Calculated properties

With r2SCAN, we obtain for TiNbAlC [P-6m2] a distance to the convex hull of 0.0 meV atom⁻¹, a cohesive energy E_c of 6.30 eV/atom, a density of states at the Fermi energy of 0.32 per eV per atom, a γ_bare of 3.04 mJ/(mol K²) and a theoretical density of 5.27 g/cc.
With r2SCAN, we obtain for Sr2MgCuZn2 [Ibam, no. 72] a distance to the convex hull of 62 meV atom⁻¹, a cohesive energy E_c of 2.14 eV/atom, a density of states at the Fermi energy of 0.53 per eV per atom, a γ_bare of 7.50 mJ/(mol K²) and a theoretical density of 4.16 g/cc.
Calculations on Tl2AgCuBr6 [P21/c] with r2SCAN+U+rVV10 yield a distance to the convex hull of 29 meV atom⁻¹, a density of states at the Fermi energy of 0.21 per eV per atom, a γ_bare of 4.9 mJ/(mol K²), a theoretical density of 6.30 g/cc and a formation energy per atom including spin-orbit coupling of -0.572 eV/atom.
With PET-OMAD-S (machine-learned potential), we obtain for CaSrSb [I4/mmm] an entropy at 298.15 K of 133.86 J/(mol K).
Calculations on TiPt5Al [P4/mmm, no. 123] with r2SCAN yield a distance to the convex hull of 20 meV atom⁻¹, a cohesive energy E_c of 6.13 eV/atom, a density of states at the Fermi energy of 0.33 per eV per atom, a γ_bare of 5.46 mJ/(mol K²), a theoretical density of 16.02 g/cc and a formation energy per atom including spin-orbit coupling of -0.860 eV/atom.
Calculations on Sc4Ru3Pt [R-3m, no. 166] with r2SCAN yield a distance to the convex hull of 0.0 meV atom⁻¹, a cohesive energy E_c of 5.91 eV/atom, a density of states at the Fermi energy of 0.47 per eV per atom, a γ_bare of 8.88 mJ/(mol K²), a theoretical density of 8.53 g/cc and a formation energy per atom including spin-orbit coupling of -0.822 eV/atom.
With r2SCAN, we obtain for DyRhIn [P-62m, no. 189] a distance to the convex hull of 6 meV atom⁻¹, a density of states at the Fermi energy of 0.59 per eV per atom, a γ_bare of 4.14 mJ/(mol K²) and a theoretical density of 10.05 g/cc.
Calculations on LaCo9Ga4 [I4/mcm, no. 140] with r2SCAN yield a distance to the convex hull of 52 meV atom⁻¹, a cohesive energy E_c of 4.31 eV/atom, a density of states at the Fermi energy of 0.83 per eV per atom, a γ_bare of 27.4 mJ/(mol K²) and a theoretical density of 8.32 g/cc.
Calculations on Ti2ZnGe3 [Amm2, no. 38] with r2SCAN, harmonic, at constant volume yield a lattice specific heat at 298 K in the harmonic approximation (r2SCAN) of 139.8 J/(mol K).
With r2SCAN+rVV10, we obtain for amorphous Hf39Zr36La25 oxynitride with 6% N (remark: a learned potential made the glass) a vibrational entropy at 300 K of 2.57 k_B per atom and a zero-point energy (ZPE) of 63.2 meV atom⁻¹.
Calculations on YNiCu2 [R3m, no. 160] with r2SCAN yield a distance to the convex hull of 69 meV atom⁻¹, a cohesive energy E_c of 4.34 eV/atom, a density of states at the Fermi energy of 0.50 per eV per atom, a γ_bare of 4.72 mJ/(mol K²) and a theoretical density of 6.98 g/cc.
Calculations on Sr5Ga2 [C2/c, no. 15] with r2SCAN yield a distance to the convex hull of 13 meV atom⁻¹, a cohesive energy E_c of 2.38 eV/atom, a density of states at the Fermi energy of 0.53 per eV per atom, a γ_bare of 8.68 mJ/(mol K²) and a theoretical density of 3.38 g/cc.
Calculations on SrZn3 [Pnma, no. 62] with r2SCAN yield a distance to the convex hull of 29 meV atom⁻¹, a cohesive energy E_c of 1.78 eV/atom, a density of states at the Fermi energy of 0.49 per eV per atom, a γ_bare of 4.64 mJ/(mol K²) and a theoretical density of 5.39 g/cc.
Calculations on titanium monosilicide (TiSi) [Cmmm, no. 65] (+1% [001] uniaxial strain) with PBEsol+DMFT yield a γ of 2.878 mJ/(mol K²).
With r2SCAN+rVV10, we obtain for Ba2LaYSe4 [P2/m, no. 10] a distance to the convex hull of 28 meV atom⁻¹, a cohesive energy E_c of 5.23 eV/atom, a density of states at the Fermi energy of 0.40 per eV per atom, a γ_bare of 7.60 mJ/(mol K²) and a theoretical density of 5.65 g/cc.
With r2SCAN, we obtain for NbMoPt4 [Pmmm] a distance to the convex hull of 19 meV atom⁻¹, a cohesive energy E_c of 6.38 eV/atom, a density of states at the Fermi energy of 0.54 per eV per atom, a γ_bare of 7.62 mJ/(mol K²), a theoretical density of 17.35 g/cc and a formation energy per atom including spin-orbit coupling of -0.560 eV/atom.
Calculations on Ni13In9 with Ag on 5 of 13 Ni sites and Sb on 3 of 9 In sites with r2SCAN (remark: it fails the test of stability) yield a volume change on formation from the elements of -13.0 %, a formation enthalpy ΔH_f of -0.0536 eV/atom and a reaction energy for formation from competing phases of 0.12 eV/atom.
With r2SCAN, we obtain for TlAg2PbF8 [P2/m, no. 10] a distance to the convex hull of 33 meV atom⁻¹, a cohesive energy E_c of 3.30 eV/atom, a density of states at the Fermi energy of 0.28 per eV per atom, a γ_bare of 7.9 mJ/(mol K²), a theoretical density of 7.35 g/cc and a formation energy per atom including spin-orbit coupling of -1.787 eV/atom.
With PBEsol+DMFT, we obtain for VMn2Si [P4/mmm, no. 123] ((001)-plane biaxial strain: +1.5%) a γ of 13.512 mJ/(mol K²).
With r2SCAN, we obtain for AgCu2AlSe4 [I-42m, no. 121] a distance to the convex hull of 47 meV atom⁻¹, a cohesive energy E_c of 3.47 eV/atom, a density of states at the Fermi energy of 0.80 per eV per atom, a γ_bare of 15.12 mJ/(mol K²) and a theoretical density of 5.37 g/cc.
Calculations on melt-quenched amorphous Se0.93Ge0.07 with r2SCAN+rVV10 (remark: a learned potential made the glass) yield a vibrational entropy at 300 K of 5.28 k_B per atom and a zero-point energy (ZPE) of 25.1 meV atom⁻¹.
Calculations on Ca3In3Al [C2/m] with r2SCAN yield a distance to the convex hull of 44 meV atom⁻¹, a cohesive energy E_c of 2.93 eV/atom, a density of states at the Fermi energy of 0.52 per eV per atom, a γ_bare of 8.61 mJ/(mol K²) and a theoretical density of 4.10 g/cc.
With r2SCAN, harmonic, at constant volume, we obtain for YZr2N3 [I4/mmm, no. 139] a lattice specific heat at 298 K in the harmonic approximation (r2SCAN) of 121.2 J/(mol K).
Calculations on NiAu2CuSn4 [C2/m, no. 12] with PBEsol+DMFT yield a γ of 6.600 mJ/(mol K²).